Computed values

Calculations on TiSe2/1L antimonene with r²SCAN+rVV10 yield a rigid work of separation of 0.254 J/m2, an interfacial separation d_int of 3.43 Å, a contact work function of 5.53 eV and a vacuum level change (sheet-covered minus bare surface) of -0.485 eV.
With r2SCAN, we obtain for Mg6Ir(110) surface (space group Cmcm) (top layer Mg, then 2 Mg) a work function Φ of 3.54 eV.
Calculations on ZnIn4Sn (space group P21/c) with r2SCAN yield an orbital-resolved DOS at E_F for Zn 3d (eV⁻¹ per Zn atom) of 0.008, an orbital-resolved DOS at E_F for In 5s (eV⁻¹ per In atom) of 0.11, an orbital-resolved DOS at E_F for In 5p (eV⁻¹ per In atom) of 0.31, an orbital-resolved DOS at E_F for Sn 5s (eV⁻¹ per Sn atom) of 0.073 and an orbital-resolved DOS at E_F for Sn 5p (eV⁻¹ per Sn atom) of 0.44.
Calculations on InGa5Te3Se3 (space group Cm) (+2% uniaxial strain along [010], other dimensions held) with rVV10 yield a min. optical phonon freq. at Γ (imag. as negative) of 40.40 1/cm.
Calculations on the Ge–Zn complex (Ge_Al–Zn_Al) in corundum (alumina) with r2SCAN yield an E_rel (lowest found at r = 3.85 Å, q = 0, zero at the nearest pair) of 0.35 eV.
With r²SCAN+U, we obtain for NiCoO3 (space group P-1) a conduction-band effective mass of 3.90 m_e.
With r²SCAN+rVV10, we obtain for LaCuSe2 (space group P21/c) a bulk modulus K of 70 GPa.
Calculations on NiPtRh2O6 (space group R3) with r²SCAN+U yield a crystal density of 8.73 g/cm^3 and a formation energy ΔE_cp relative to the most competing phases of 51 meV/atom.
Calculations on zinc-blende BeSe (space group F-43m) with HSE06+D3 yield a net magnetization of 0.00 Bohr magnetons per atom.
Calculations on free holes in InTaO4 (indium tantalate) (space group C2/m) with HSE06 + SOC yield a Seebeck coefficient at 600 K and a carrier concentration of 1e+18 cm⁻³ of 779 uV/K, a Seebeck coefficient at 600 K and a carrier concentration of 1e+19 cm⁻³ of 581 uV/K, a Seebeck coefficient at 600 K and a carrier concentration of 1e+20 cm⁻³ of 383 uV/K and a Seebeck coefficient at 600 K and a carrier concentration of 1e+21 cm⁻³ of 193 uV/K.
With r²SCAN+rVV10, we obtain for an YBO3(100) (Cmcm)/BaO2(110) (I4/mmm) junction a work of separation (WoS) of 1.24 J/m2, a minimum interfacial distance of 2.27 Å and a dipole-induced potential shift at the interface of 1.44 eV.
With r2SCAN, we obtain for Ba2SiN2 (space group Cmce) an orbital-resolved DOS at E_F for Ba 5d (eV⁻¹ per Ba atom) of 0.062, an orbital-resolved DOS at E_F for Si 3p (eV⁻¹ per Si atom) of 0.092 and an orbital-resolved DOS at E_F for N 2p (eV⁻¹ per N atom) of 0.065.
With r2SCAN, we obtain for Tc6C2N (space group P-62m) (rich: C) a surface energy of the easiest face's energetically favored termination at the upper limit of the C chemical potential of 1.90 J/m2.
With r2SCAN, we obtain for Ni2Pd4As3 (space group Amm2) an absorption cross section per unit volume of a small sphere in water from 400 to 700 nm of 17 μm²/μm³ and an absorption cross section per unit volume of a small sphere in water from 700 to 1350 nm of 6.0 μm²/μm³.
Calculations on C4H10N4O2 (space group P21/c) with rVV10 (remark: doubtful) yield a conduction-band effective mass of 2.72 m_e.
With r2SCAN, we obtain for ZrWMoO8 (zirconium tungsten molybdate) (space group R3) a m_h* (ab plane) of 10 m_e and a m*_h,∥c of 8.1 m_e.
Calculations on CuV3O8 (space group P-1) with r2SCAN yield a one-dimensional rms displacement of Cu atoms at 298 K of 0.094 Å, a one-dimensional rms displacement of V atoms at 298 K of 0.079 Å and a one-dimensional rms displacement of O atoms at 298 K of 0.099 Å.
Calculations on wurtz-stannite Li2CdGeS4 with r2SCAN yield a Raman shift Δν̃ of the most intense peak of 364 1/cm, a strongest Raman peak area as % of total spectral area of 24, a differential Raman cross section per unit volume of the strongest line of 310 ×10⁻⁹ per cm per sr, a combined scattering efficiency of all Raman-active modes of 1300 ×10⁻⁹ per cm per sr and an average electronic contribution to the dielectric constant of 4.54.
Calculations on Hf7ZrO16 (space group P1) with r2SCAN (remark: signs depend on the cell's orientation) yield a 53 component of the linear electro-optic tensor r of -1.34 pm/V, a 43 component of the linear electro-optic tensor r of 1.33 pm/V, a 11 component of the linear electro-optic tensor r of 0.63 pm/V, a 22 component of the linear electro-optic tensor r of -0.62 pm/V, a 33 component of the linear electro-optic tensor r of 0.14 pm/V and a 23 component of the linear electro-optic tensor r of -0.13 pm/V.
Calculations on NaLaEuF6 (space group P3) with r²SCAN shifted to the HSE06 gap yield an optical absorption edge at 1 μm⁻¹ (direct transitions only) of 3.24 eV, a calculated blueshift of the absorption onset from the bandgap of 0.02 eV, an optical absorption edge at 10 μm⁻¹ (direct transitions only) of 3.29 eV, a direct absorption coefficient at 589 nm of 0.00 per μm and a limiting efficiency of a 0.5-micrometre-thick solar cell based on the direct absorption spectrum of 1.9 %.
Calculations on SrGe2O5 (space group C2/c) with GW (G0W0 from r²SCAN) yield a calculated direct gap E_g^dir of 5.21 eV, a Z_VBM of 0.78, a quasiparticle residue at the bottom of the conduction band of 0.84, a calculated fundamental gap including spin–orbit effects of 5.17 eV and a calculated direct gap E_g,dir with spin-orbit coupling included of 5.22 eV.
With r2SCAN, we obtain for HfNb3Al2C2 (space group P3m1) a density of states at the Fermi level of 0.37 per eV per atom.
Calculations on ReBr5 (rhenium pentabromide) (space group P-1) with r²SCAN+rVV10 yield a calculated fundamental gap including spin–orbit effects of 0.00 eV.
With r2SCAN, we obtain for Sc5Mn2C7 (space group Cmmm) a G of 93.2 GPa, a Young's modulus of 226 GPa, a Poisson's ratio of 0.21, a crystal density of 4.22 g/cm^3, a modulus of hydrostatic compression of 129 GPa and a universal anisotropy index A^U of 0.88.
With r²SCAN+rVV10, we obtain for K2PuS3 (space group C2/m) a valence band edge splitting ΔE_v between spin channels of 0.73 eV and an opposite-spin conduction band edge above the CBM of 1.32 eV.
Calculations on Cu3AgCl4 (space group I-42m) (-0.8% biaxial strain in the (001) plane) with HSE06 yield a min. optical phonon freq. at Γ (imag. as negative) of 34.88 1/cm.
With r2SCAN, we obtain for V12PtAl3 (space group Pmmm) a Drude plasma frequency of 1.99 eV, a √⟨v_F²⟩ of 1.37 ×10⁵ m/s, an interconnect figure of merit ρλ of 18.5 ×10⁻¹⁶ Ω m², a minimum plasma frequency of 1.79 eV, a max. plasma freq. of 2.20 eV and a ρ_0λ along the best axis of 15.2 ×10⁻¹⁶ Ω m².
Calculations on Nd4O4S3 (space group Amm2) with r²SCAN+rVV10 (remark: 4f moments left out) yield a net magnetization of 0.00 Bohr magnetons per atom.
Calculations on TaVSi2As2 (space group P4mm) with PBEsol yield a DOS near E_F (about ±0.2 eV) of 0.264 states/eV per atom, a shear modulus (VRH average) of 111.5 GPa, a polycrystalline Young's modulus (Hill) of 273.5 GPa, an elastic constant C11 of 303.0 GPa, an elastic constant C12 of 109.0 GPa and an elastic constant C13 of 83.59 GPa.
With MACE-MPA-0+D3(BJ) (machine-learned potential), we obtain for C12H12S4 (space group P21/c) (external pressure of 3 GPa) (remark: without LO-TO splitting) a highest phonon wavenumber at q = 0 (without LO–TO splitting) of 3027 1/cm.
With r²SCAN+rVV10, we obtain for C10H14N2NiO6 (space group P21) a zz component of the Ni electric-field-gradient tensor in its principal axis system of -4.66 ×10²¹ V/m², an electric field gradient asymmetry η at the nickel nucleus of 0.04, a magnitude of the Ni quadrupole coupling constant of 18.2 MHz and a highest zero-field quadrupole resonance frequency of the Ni nuclei of 9.12 MHz.
Calculations on Y6NS5 (space group C2/m) with r2SCAN yield a Drude plasma frequency of 4.16 eV, a √⟨v_F²⟩ of 6.15 ×10⁵ m/s, an interconnect figure of merit ρλ of 18.2 ×10⁻¹⁶ Ω m², a minimum plasma frequency of 3.54 eV, a max. plasma freq. of 4.47 eV and a ρ_0λ along the best axis of 16.3 ×10⁻¹⁶ Ω m².